* MnAu₃ in P6₃/mmc, hexagonal: r2SCAN meta-GGA first-neighbor distance r(Au–Au) 2.84 Å, shortest Mn–Au bond length 2.88 Å
* Cs₃NaV₂Br₉ in C2/m, monoclinic: r2SCAN+U+rVV10 shortest V–Br bond length 2.53 Å, shortest Na–Br bond length 2.83 Å, shortest Cs–Br bond length 3.75 Å
* C₉H₈O₄ in P1̄, triclinic: r2SCAN+rVV10 shortest C–H bond length 1.08 Å, shortest C–O bond length 1.20 Å
* Sc₄CO in Imma, orthorhombic: r2SCAN meta-GGA shortest Sc–C bond length 2.24 Å, shortest Sc–O bond length 2.25 Å
* SrRh₆B₄ in P6/mmm, hexagonal: r2SCAN meta-GGA shortest Rh–B bond length 2.14 Å, shortest Sr–Rh bond length 3.16 Å
* PmBiPa₂O₈ in Pmmm, orthorhombic: r2SCAN meta-GGA shortest Pa–O bond length 2.30 Å, shortest Pm–O bond length 2.42 Å, shortest Bi–O bond length 2.43 Å
* Rb₂NaPuOF₅ in I4mm, tetragonal: r2SCAN meta-GGA shortest Pu–O bond length 1.93 Å, shortest Pu–F bond length 2.23 Å, shortest Na–F bond length 2.26 Å, shortest Rb–F bond length 3.13 Å
* PuPdPH in P6̄m2, hexagonal: r2SCAN meta-GGA shortest Pd–H bond length 1.96 Å, shortest Pd–P bond length 2.43 Å, shortest Pu–H bond length 2.43 Å
* Tl₂BaCr₂O₈ in R3̄m, rhombohedral: r2SCAN meta-GGA shortest Cr–O bond length 1.64 Å, shortest Ba–O bond length 2.74 Å, shortest Tl–O bond length 2.85 Å
* jeppeite (potassium hexatitanate) in C2/m, monoclinic: r2SCAN meta-GGA shortest Ti–O bond length 1.76 Å, shortest K–O bond length 2.68 Å
* ZrCoPt₂ in P4/mmm, tetragonal: r2SCAN meta-GGA first-neighbor distance r(Pt–Pt) 2.79 Å, shortest Zr–Co bond length 2.79 Å
* BaPt₄B in Pnma, orthorhombic: r2SCAN meta-GGA shortest Pt–B bond length 2.07 Å, shortest Ba–Pt bond length 3.18 Å